Calculated properties

Within r2SCAN+rVV10, CrNbSe5 (P21/m) is found to have a net magnetic moment of the monolayer of 2.82 μB per formula unit, a monolayer thickness between outermost atomic centers of 7.71 Å, a bulk interlayer spacing of 8.17 Å and a shortest interlayer contact of 3.14 Å.